r2SCAN meta-GGA predicts that Ag15MoI2F12 (C2/m) (remark: the magnetic order is undecided) has a magnetic moment of 4.58 μB per formula unit.
r2SCAN meta-GGA gives BeAl2O4 (Pnma) a magnetic moment of 0.00 μB per formula unit.
AM05 gives Ru4Co2PtNi (Amm2) (remark: another spin order may be lower) a magnetic moment of 3.28 μB per formula unit.
r2SCAN meta-GGA predicts that Ti2OTe2 (I4/mmm) has a magnetic moment of 0.00 μB per formula unit.
r2SCAN meta-GGA gives HgMg2S3 (Cmc2_1) a magnetic moment of 0.00 μB per formula unit.
r2SCAN meta-GGA predicts that Co3TcTh2 (C2/m) has a magnetic moment of 1.61 μB per formula unit.
DFT (PBE) gives LuFe2GeC (Cmcm) a magnetic moment of 0.00 μB per formula unit.
r2SCAN meta-GGA predicts that Co3P (Pnma) has a magnetic moment of 3.5 μB per formula unit.